First-principles data

We ran r²SCAN on La₄Cu₂Au₅ (P2/m, monoclinic) (remark: metallic, and in good metals electrons carry most of the heat) and found that its bulk over shear modulus is 4.71, its longitudinal sound speed is 3.04 km/s, its transverse sound speed is 1.24 km/s, its mean sound speed is 1.40 km/s, its Debye temperature is 144 K and its minimum lattice thermal conductivity is 0.37 W/(m K).

We ran r²SCAN on Zr₃Ni₄Sb₄ (I4̄2m, tetragonal) and found that its bulk over shear modulus is 1.71, its longitudinal sound speed is 5.29 km/s, its transverse sound speed is 3.03 km/s, its mean sound speed is 3.37 km/s, its Debye temperature is 369 K and its minimum lattice thermal conductivity is 0.85 W/(m K).